Simulation summary

Q: What does r²SCAN give for B$_{3}$GaN$_{4}$ (Cm, no. 8)?
A: The Vickers hardness (empirical estimate) is 31.40 GPa, the longitudinal speed of sound in a polycrystal is 11.29 km/s, the transverse speed of sound in a polycrystal is 6.774 km/s and the elastic Debye temperature is 1153 K.